Ge2Si5Sn in Pmm2 / GFN1-xTB (tight binding) / unit cell volume 189.3 Å³ / number of atoms in the cell 8
mercury cadmium sulfide (HgCd3S4) in I-42m / r2SCAN+rVV10 / unit cell volume 402.7 Å³ / number of formula units Z 2
MgCu2Ga in C2/m / HSE06 hybrid DFT / unit cell volume (Z = 2) 115.4 Å³
hafnium cobalt silicide (HfCoSi) in Pnma / r2SCAN+rVV10 / unit cell volume 169.3 Å³ / number of formula units Z 4 / volume per atom 14.11 Å³
GeO8Ti2Zr in Imm2 / DFT (PBE) / unit cell volume (24 atoms) 265.3 Å³ / volume per atom 11.05 Å³
Fe-Co-Mn compound FeCoMn2 in Fm-3m / PET-OMat-S (machine-learned potential) / unit cell volume 180.0 Å³ / number of atoms in the cell 16
NaCl-type SeSn / DFT (PBEsol) / unit cell volume 209.3 Å³ / number of formula units Z 4
strontium aluminum molybdenum oxide (Sr4Al6MoO16) in I-4m2 / r2SCAN meta-GGA / unit cell volume 849.4 Å³ / number of atoms in the cell 54
titanium molybdenum carbide (TiMoC) in P3m1 / MACE-MPA-0 (machine-learned potential) / unit cell volume 36.95 Å³ / number of atoms in the cell 3
B2 CsI / r2SCAN meta-GGA / unit cell volume 98.02 Å³ / number of atoms in the cell 2
BaFeOS in P21/m / PET-OMat-S (machine-learned potential) / unit cell volume (Z = 2) 167.9 Å³ / volume per atom 20.99 Å³
cesium bismuth telluride (Cs4Bi5Te10) in R-3m / r2SCAN meta-GGA / unit cell volume (hexagonal axes) 2303 Å³ / number of atoms in the cell 57
GeSi2Sn in R3m / r2SCAN-L / unit cell volume (hexagonal axes) 289.5 Å³ / number of formula units Z 3
molybdenum zirconium sulfide (MoZrS4) in Cmmm / DFT (PBEsol) / unit cell volume (Z = 2) 243.3 Å³
Mo-Pd compound MoPd7 in I4/mmm / PET-MAD-S 1.6 (machine-learned potential) / unit cell volume 238.6 Å³ / number of formula units Z 2
tin hafnium oxide (Sn3HfO8) in Cmmm / r2SCAN+D3(BJ) / unit cell volume 291.6 Å³ / number of atoms in the cell 24